Simulation summary

At the r2SCAN with HSE06 band edges level, matlockite-type strontium fluorochloride (remark: only lower bounds) shows a p-type pinning level above the valence band edge of 0.56 eV and an n-type Fermi-level limit below the conduction band edge of 0.09 eV.

At the DFT-r2SCAN level, SrAg10Zn2 (Fmmm) (remark: metallic, and in good metals electrons carry most of the heat) shows a bulk modulus divided by modulus of rigidity of 3.63, a longitudinal acoustic velocity of 3.59 km/s, a transverse sound velocity of 1.61 km/s, a Debye sound velocity vD of 1.82 km/s, a T_Debye of 204 K and an amorphous limit of the lattice thermal conductivity of 0.54 W m⁻¹ K⁻¹.

At the r2SCAN+rVV10 level, P213 PdGa(111) on P63mc InN(10-10) (remark: this method failed a lab check: work of separation) shows an interfacial work of separation of 2.43 J/m^2.

According to r2SCAN+rVV10, a (001)-oriented defect chalcopyrite cadmium gallium telluride surface (I-4) (terminated by a half layer of Ga over 2 Te, from the bulk band edges) has a VBM depth below vacuum of 5.30 eV.